Pd3Se4 (space group Fd-3m, No. 227) by DFT-r2SCAN => palladium 4d occupation number per atom 8.9, Pd 4d-band center vs. E_F (occupied states) -3.66 eV, selenium 4p occupation number per atom 4.3, Se 4p-band center vs. E_F (occupied states) -3.91 eV
Ni2SmGe2 (space group I4/mmm, No. 139) by DFT-r2SCAN => germanium 4p occupation number per atom 3.1, Ge 4p-band center vs. E_F (occupied states) -3.44 eV
Li5NAt2 (space group Immm) by DFT-r2SCAN => nitrogen 2p occupation number per atom 5.0, normalized first moment of the occupied N 2p projected density of states about the VBM -0.25 eV, astatine 6p occupation number per atom 5.6, normalized first moment of the occupied At 6p projected density of states about the VBM -2.52 eV
Pb13O10Br6 (space group C2/c, No. 15) by DFT-r2SCAN => lead 6s occupation number per atom 1.8, normalized first moment of the occupied Pb 6s projected density of states about the VBM -5.99 eV, lead 6p occupation number per atom 1.1, normalized first moment of the occupied Pb 6p projected density of states about the VBM -2.58 eV, oxygen 2p occupation number per atom 4.9, normalized first moment of the occupied O 2p projected density of states about the VBM -2.29 eV
Al3GaNi2 (space group P-4m2, No. 115) by DFT-r2SCAN => nickel 3d occupation number per atom 8.9, Ni 3d-band center vs. E_F (occupied states) -2.27 eV, gallium 4s occupation number per atom 1.1, Ga 4s-band center vs. E_F (occupied states) -6.69 eV, gallium 4p occupation number per atom 2.2, Ga 4p-band center vs. E_F (occupied states) -3.48 eV
Mg3SrSi2 (space group C2/m, No. 12) by DFT-r2SCAN => silicon 3p occupation number per atom 4.3, Si 3p-band center vs. E_F (occupied states) -1.96 eV
Pt3Cs2O8 (space group C2/m, No. 12) by DFT-r2SCAN => cesium 5p occupation number per atom 5.9, Cs 5p-band center vs. E_F (occupied states) -7.71 eV, platinum 5d occupation number per atom 7.5, Pt 5d-band center vs. E_F (occupied states) -4.48 eV, oxygen 2p occupation number per atom 4.8, O 2p-band center vs. E_F (occupied states) -3.78 eV
Pt3Zn (space group I4/mmm) by DFT-r2SCAN => platinum 5d occupation number per atom 9.1, Pt 5d-band center vs. E_F (occupied states) -3.39 eV, zinc 3d occupation number per atom 10, Zn 3d-band center vs. E_F (occupied states) -7.21 eV
NiMg (space group Fd-3m, No. 227) by DFT-r2SCAN => nickel 3d occupation number per atom 9.0, Ni 3d-band center vs. E_F (occupied states) -1.84 eV
Ru3La5 (space group P-1, No. 2) by DFT-r2SCAN => lanthanum 5d occupation number per atom 2.2, La 5d-band center vs. E_F (occupied states) -1.87 eV, lanthanum 4f occupation number per atom 0.2, La 4f-band center vs. E_F (occupied states) -1.57 eV, ruthenium 4d occupation number per atom 7.4, Ru 4d-band center vs. E_F (occupied states) -1.92 eV
LaBN2 (space group P-1, No. 2) by DFT-r2SCAN => lanthanum 5d occupation number per atom 1.3, normalized first moment of the occupied La 5d projected density of states about the VBM -2.34 eV, lanthanum 4f occupation number per atom 0.2, normalized first moment of the occupied La 4f projected density of states about the VBM -1.43 eV, boron 2p occupation number per atom 1.2, normalized first moment of the occupied B 2p projected density of states about the VBM -4.10 eV
Ruddlesden–Popper Al2Dy2SrO7 by DFT-r2SCAN => dysprosium 5d occupation number per atom 1.2, normalized first moment of the occupied Dy 5d projected density of states about the VBM -2.56 eV, aluminum 3p occupation number per atom 0.7, normalized first moment of the occupied Al 3p projected density of states about the VBM -3.89 eV, oxygen 2p occupation number per atom 5.1, normalized first moment of the occupied O 2p projected density of states about the VBM -2.16 eV
L21 GaHfNi2 by DFT-r2SCAN => gallium 4p occupation number per atom 2.7, Ga 4p-band center vs. E_F (occupied states) -3.62 eV
GaHf4C2 (space group Cmcm, No. 63) by DFT-r2SCAN => hafnium 5d occupation number per atom 2.9, Hf 5d-band center vs. E_F (occupied states) -2.67 eV, gallium 4s occupation number per atom 1.1, Ga 4s-band center vs. E_F (occupied states) -6.84 eV, gallium 4p occupation number per atom 2.5, Ga 4p-band center vs. E_F (occupied states) -2.32 eV
Ti3Ru2Zn (space group P4/mmm) by DFT-r2SCAN => titanium 3d occupation number per atom 2.9, Ti 3d-band center vs. E_F (occupied states) -2.31 eV, ruthenium 4d occupation number per atom 7.4, Ru 4d-band center vs. E_F (occupied states) -3.08 eV, zinc 3d occupation number per atom 9.9, Zn 3d-band center vs. E_F (occupied states) -7.37 eV
MnCsPO3F3 (space group C2221, No. 20) by r2SCAN+U => oxygen 2p occupation number per atom 5.1, normalized first moment of the occupied O 2p projected density of states about the VBM -3.58 eV, fluorine 2p occupation number per atom 5.6, normalized first moment of the occupied F 2p projected density of states about the VBM -4.21 eV
In6La2Sr (space group P6/mmm, No. 191) by DFT-r2SCAN => lanthanum 5d occupation number per atom 2.2, La 5d-band center vs. E_F (occupied states) -1.80 eV, lanthanum 4f occupation number per atom 0.1, La 4f-band center vs. E_F (occupied states) -1.29 eV, indium 5s occupation number per atom 1.1, In 5s-band center vs. E_F (occupied states) -6.02 eV
V2Te2O9 (space group P21/c, No. 14) by DFT-r2SCAN => oxygen 2p occupation number per atom 4.8, normalized first moment of the occupied O 2p projected density of states about the VBM -2.71 eV
GaSc2Ge2 (space group Immm, No. 71) by DFT-r2SCAN => scandium 3d occupation number per atom 1.9, Sc 3d-band center vs. E_F (occupied states) -1.70 eV, gallium 4s occupation number per atom 1.1, Ga 4s-band center vs. E_F (occupied states) -6.53 eV, gallium 4p occupation number per atom 2.3, Ga 4p-band center vs. E_F (occupied states) -3.67 eV
Cu6Pt5Pd (space group P2/m, No. 10) by DFT-r2SCAN => palladium 4d occupation number per atom 9.4, Pd 4d-band center vs. E_F (occupied states) -2.62 eV, platinum 5d occupation number per atom 9.2, Pt 5d-band center vs. E_F (occupied states) -2.96 eV, copper 3d occupation number per atom 9.7, Cu 3d-band center vs. E_F (occupied states) -2.30 eV
Zn2MnP2O8 (space group P-1, No. 2) by r2SCAN+U => zinc 3d occupation number per atom 10, normalized first moment of the occupied Zn 3d projected density of states about the VBM -5.06 eV, manganese 3d occupation number per atom 5.1, normalized first moment of the occupied Mn 3d projected density of states about the VBM -2.83 eV, phosphorus 3p occupation number per atom 1.0, normalized first moment of the occupied P 3p projected density of states about the VBM -6.38 eV
Ti4IrGa (space group C2/m) by DFT-r2SCAN => titanium 3d occupation number per atom 2.9, Ti 3d-band center vs. E_F (occupied states) -1.61 eV, iridium 5d occupation number per atom 7.9, Ir 5d-band center vs. E_F (occupied states) -3.65 eV, gallium 4s occupation number per atom 1.2, Ga 4s-band center vs. E_F (occupied states) -7.03 eV
NiTlNaF6 (space group P-31c, No. 163) by r2SCAN+U => fluorine 2p occupation number per atom 5.7, normalized first moment of the occupied F 2p projected density of states about the VBM -2.51 eV
TaRb2Cl4F2 (space group C2/m, No. 12) by r2SCAN+rVV10 => rubidium 4p occupation number per atom 6.0, normalized first moment of the occupied Rb 4p projected density of states about the VBM -11.35 eV, tantalum 5d occupation number per atom 2.8, normalized first moment of the occupied Ta 5d projected density of states about the VBM -4.73 eV, chlorine 3p occupation number per atom 5.5, normalized first moment of the occupied Cl 3p projected density of states about the VBM -4.27 eV